DFT results

We ran Boltzmann equation in PET-MAD, on a structure that the potential relaxed and DFT didn't, with Ga's mass set to 102.9 on AlGaO3 in P63/mmc (temperature: 300, mass of: Ga, mass: 102.9) and found that its mean lattice thermal conductivity at 300 K by the Boltzmann equation in a learned potential, with one element's mass changed is 12.78 W/(m K), its lattice thermal conductivity in its best direction at 300 K by the Boltzmann equation in a learned potential, with one element's mass changed is 13.56 W/(m K), its lattice thermal conductivity in its worst direction at 300 K by the Boltzmann equation in a learned potential, with one element's mass changed is 11.23 W/(m K), its ratio of the best direction's lattice thermal conductivity to the worst's at 300 K by the Boltzmann equation in a learned potential, with one element's mass changed is 1.21, its mean lattice thermal conductivity with one isotope of each element at 300 K by the Boltzmann equation in a learned potential, with one element's mass changed is 12.91 W/(m K) and its mean width of the phonons, as a share of their frequency, at 300 K by the Boltzmann equation in a learned potential, with one element's mass changed is 2.13 %.